1. Ca4CePu3N8 (R-3m): r²SCAN avg. Bader charge (Ca) 1.46 e, avg. Bader charge (Ce) 1.95 e, avg. Bader charge (Pu) 2.00 e, avg. Bader charge (N) -1.72 e
2. Pt3Ti2Mg (P4/mmm, #123): r²SCAN avg. Bader charge (Mg) 1.60 e, avg. Bader charge (Ti) 1.45 e, avg. Bader charge (Pt) -1.50 e
3. K6MgBr8 (Fm-3m): r²SCAN+rVV10 avg. Bader charge (K) 0.84 e, avg. Bader charge (Mg) 1.72 e, avg. Bader charge (Br) -0.85 e
4. BaHAsO4·H2O (Pbca, #61): r²SCAN avg. Bader charge (Ba) 1.70 e, avg. Bader charge (H) 0.63 e, avg. Bader charge (As) 2.80 e, avg. Bader charge (O) -1.28 e